Simulation summary

r2SCAN meta-GGA run on orthorhombic AlY in No. 63 finished: square root of the Fermi-surface average of v_F² = 4.00 10⁵ m/s, intraband plasma frequency for a-axis polarisation = 3.26 eV, plasma frequency ωp along b = 2.71 eV, ħω_p,c = 3.65 eV
r2SCAN meta-GGA run on Mg₂Ni₃Si Laves phase finished: square root of the Fermi-surface average of v_F² = 4.21 10⁵ m/s, intraband plasma frequency for a-axis polarisation = 2.69 eV, plasma frequency ωp along b = 2.69 eV, ħω_p,c = 5.21 eV